Calculations on Zr2RuRh (space group P4/mmm) with r2SCAN yield an interband ε2 (0.5 eV) of 63, an interband ε2 (0.75 eV) of 30, an interband ε2 (1 eV) of 23, an interband ε2 (1.25 eV) of 18, an interband ε2 (1.5 eV) of 18 and an interband ε2 (2 eV) of 15.

Calculations on strontium silver oxide (Sr4Ag2O) (space group I4/mmm, #139) with r2SCAN yield an interband ε2 (0.5 eV) of 32, an interband ε2 (0.75 eV) of 23, an interband ε2 (1 eV) of 23, an interband ε2 (1.25 eV) of 25, an interband ε2 (1.5 eV) of 10 and an interband ε2 (2 eV) of 4.8.

Calculations on rhodium aluminum germanide (Rh2Al8Ge) (space group C2/m, #12) with r2SCAN yield an interband ε2 (3 eV) of 25 and an interband ε2 (5 eV) of 9.5.

With r2SCAN, we obtain for intermetallic Fe5ZnGa2 (space group I4/mmm, #139) an interband ε2 (3 eV) of 10 and an interband ε2 (5 eV) of 7.7.

Calculations on Mg2Ir5GaB2 (space group P4/mbm) with r2SCAN yield an interband ε2 (0.5 eV) of 36, an interband ε2 (0.75 eV) of 37, an interband ε2 (1 eV) of 23, an interband ε2 (1.25 eV) of 14, an interband ε2 (1.5 eV) of 12 and an interband ε2 (2 eV) of 15.

Calculations on intermetallic Sc6ZnGa5 (space group Cmmm, #65) with r2SCAN yield an interband ε2 (3 eV) of 16 and an interband ε2 (5 eV) of 8.3.

With r2SCAN, we obtain for BaCu2Ag (space group R-3m) an interband ε2 (3 eV) of 5.8 and an interband ε2 (5 eV) of 3.6.

Calculations on CaIrInSn (space group C2/m) with r2SCAN yield an interband ε2 (3 eV) of 12 and an interband ε2 (5 eV) of 7.1.